mercury(II) oxide (I4_1/acd, No. 142) / r2SCAN+rVV10 / cell volume: 573.8 Å³ / number of atoms in the cell: 32 / volume per atom: 17.93 Å³
Ge7Si (P-43m, No. 215) / GGA-PBE / unit cell volume: 187.6 Å³ / number of atoms in the cell: 8
Ba5O14SrTi4 (Amm2, No. 38) / rigid-ion Morse (force field) / unit cell volume: 676.7 Å³ / number of atoms in the cell: 48 / volume per atom: 14.10 Å³
GeO6SnZn2 (R3, No. 146) / SevenNet-l3i5+D3(BJ) (machine-learned potential) / unit cell volume (hexagonal axes): 319.5 Å³ / number of formula units Z: 3